* trigonal In2Al2AsSb3 in P3m1: GGA-PBEsol ΔHf -0.1 eV per atom
* tetragonal Na2SnBrI3 in I4mm: GGA-PBEsol ΔHf -1.0 eV per atom
* monoclinic LuNbS4 in C2/c: GGA-PBEsol ΔHf -1.3 eV per atom
* Tl3Nd2DyTe6 in C2/m: r²SCAN+rVV10 ΔHf -1.2 eV per atom
* Zn2WO5 in C2/m, no spin: r²SCAN ΔHf -1.9 eV per atom
* monoclinic Rb2KUCl6 in C2/m: r²SCAN+U ΔHf -2.3 eV per atom
* orthorhombic Hf2AlSi2 in Immm: r²SCAN ΔHf -0.7 eV per atom
* monoclinic K2LaYTe4 in P2/m: r²SCAN ΔHf -1.7 eV per atom
* Cr0.75Mn0.25B4 in Pnnm, randomly mixed alloy: r²SCAN ΔHf -0.3 eV per atom
* rhombohedral Sc3Au2Zn7 in R-3m: r²SCAN ΔHf -0.4 eV per atom
* orthorhombic SrCa2As2P in Amm2: GGA-PBEsol ΔHf -1.1 eV per atom
* monoclinic CaY2PuN4 in P2/m: r²SCAN ΔHf -1.7 eV per atom
* LiAcCu2As2 in P-3m1: r²SCAN ΔHf -0.8 eV per atom
* LuSbS4 in C2/c: BEEF-vdW (remark: doubtful: it includes the strain energy of another functional's geometry) ΔHf -0.8 eV per atom
* Sn4SiAs6 in Cc: r²SCAN+rVV10 ΔHf 0.0 eV per atom
* tetragonal Ce3Ga4Cl in I4/mcm: r²SCAN ΔHf -1.1 eV per atom
* tetragonal Mg4HgSeTe4 in I-4: GGA-PBEsol ΔHf -0.8 eV per atom
* cubic BiPdS in P2_13: r²SCAN ΔHf -0.4 eV per atom
* D019 ZrNi3: r²SCAN ΔHf -0.4 eV per atom
* cubic LaIn3 in Pm-3m: optB86b-vdW ΔHf -0.5 eV per atom; vs measured: formation enthalpy -49.94 kcal/mol, or -0.5414 eV/atom (AuCu3 type, 298 K, DTA)
* tetragonal Cu3Au4Al in I4/mmm: r²SCAN ΔHf -0.2 eV per atom
* monoclinic Ru3O4 in P2/m: r²SCAN ΔHf -0.9 eV per atom
* GaSc2AlN4 in Pmmm: RPA@r²SCAN ΔHf -1.3 eV per atom
* CdTiAlGa in Pmmm, 3 + 3 superlattice: GGA-PBEsol ΔHf -0.3 eV per atom